DFT results

| compound | space group | system | theory | result |
|---|---|---|---|---|
| Co3Ga2Ge2 | Immm, orthorhombic | (101) face, Ge termination above Co | r²SCAN | outward displacement of the outermost Ge atoms relative to the slab centre -0.01 Å |
| LiHg3 | P6_3/mmc, hexagonal | (10-10) face, 2 Hg termination above LiHg | r²SCAN | outward displacement of the outermost Hg atoms relative to the slab centre -0.07 Å |
| Nd2Zn6Ge3 | P-62m, hexagonal | (10-10) face, Ge termination above Nd | r²SCAN | outward displacement of the outermost Ge atoms relative to the slab centre 0.06 Å |
| HfZr2NiIr2Ga3 | Amm2, orthorhombic | (010) face, Zr termination above Ir | r²SCAN | outward displacement of the outermost Zr atoms relative to the slab centre -0.21 Å |
| Ta2C | Pnma, orthorhombic | (100) face, Ta termination above C | r²SCAN | outward displacement of the outermost Ta atoms relative to the slab centre -0.19 Å |
| Ca3Al2Si2 | Immm, orthorhombic | (011) face, half a layer of Ca termination above Ca and Si | r²SCAN | outward displacement of the outermost Ca atoms relative to the slab centre -0.23 Å |
| YGaF6 | Fm-3m, cubic | (100) face, F termination above YGaF4 | r²SCAN | outward displacement of the outermost F atoms relative to the slab centre 0.02 Å |
| Co2Ni | Cmcm | (001) surface, ending in Co2Ni over Co2Ni | r²SCAN | outward displacement of the outermost Co atoms relative to the slab centre -0.06 Å; outward displacement of the outermost Ni atoms relative to the slab centre 0.00 Å |
| Mg3ZnIn2 | P4/mmm | (103) surface, ending in Mg over In | r²SCAN | outward displacement of the outermost Mg atoms relative to the slab centre -0.05 Å |
| BaVSi2O7 | I4/m, tetragonal | (103) face, O termination above O, O and BaSiO | r2SCAN+U | outward displacement of the outermost O atoms relative to the slab centre -0.32 Å |
| Ca4TiN4 | P-1, triclinic | (101) face, Ca termination above CaN | r²SCAN | outward displacement of the outermost Ca atoms relative to the slab centre -0.05 Å |
| ilmenite-type NiMnO3 | - | (01-12) face, O termination above O and Ni | r2SCAN+U | outward displacement of the outermost O atoms relative to the slab centre -0.06 Å |
| KLi2(OH)3 | P2_1/m, monoclinic | (001) face, H termination above O | r2SCAN+rVV10 | outward displacement of the outermost H atoms relative to the slab centre 0.12 Å |
| Sr2Ag3Au | Cm, monoclinic | (010) face, Sr2Ag3Au termination above Sr2Ag3Au | r²SCAN | outward displacement of the outermost Sr atoms relative to the slab centre -0.18 Å; outward displacement of the outermost Ag atoms relative to the slab centre 0.02 Å; outward displacement of the outermost Au atoms relative to the slab centre -0.12 Å |
| Mg5CrRh6 | Immm, orthorhombic | (101) face, half a layer of Rh termination above 2 Mg, 2 Rh and MgCr | r²SCAN | outward displacement of the outermost Rh atoms relative to the slab centre -0.30 Å |
| BiAuOTe | P4/nmm, tetragonal | (001) face, half a layer of Au termination above Te | r²SCAN | outward displacement of the outermost Au atoms relative to the slab centre -1.61 Å |
| SrRhPt | Imma, orthorhombic | (001) face, half a layer of Rh termination above Sr | r²SCAN | outward displacement of the outermost Rh atoms relative to the slab centre -0.22 Å |
| Nb3P | I-4, tetragonal | (100) face, Nb termination above P and Nb | r²SCAN | outward displacement of the outermost Nb atoms relative to the slab centre -0.29 Å |
| SbSiTe3 | R-3, rhombohedral | (10-17) face, Te termination above Te (out of SiTe), Si (out of SiTe), Sb, Te and Te | r2SCAN+rVV10 | outward displacement of the outermost Te atoms relative to the slab centre -0.02 Å |
| beta-TeO2 | - | (010) face, O termination above Te, O and O | r2SCAN+rVV10 | outward displacement of the outermost O atoms relative to the slab centre -0.05 Å |
| Y2PtSi3 | P6/mmm, hexagonal | (20-21) face, PtSi3 termination above 4 Y | r²SCAN | outward displacement of the outermost Si atoms relative to the slab centre -0.05 Å; outward displacement of the outermost Pt atoms relative to the slab centre -0.39 Å |
| CaRh2Sn2 | P4/nmm | (100) surface, ending in CaRh2Sn2 over CaRh2Sn2 | r²SCAN | outward displacement of the outermost Ca atoms relative to the slab centre -0.35 Å |
| Ni3Ge2 | Pmma, orthorhombic | (100) face, half a layer of NiGe2 termination above 2 Ni | r²SCAN | outward displacement of the outermost Ni atoms relative to the slab centre -0.15 Å; outward displacement of the outermost Ge atoms relative to the slab centre -0.16 Å |
| BeSe | P4_2/mnm, tetragonal | (001) face, BeSe termination above BeSe | r²SCAN | outward displacement of the outermost Be atoms relative to the slab centre -0.39 Å; outward displacement of the outermost Se atoms relative to the slab centre 0.10 Å |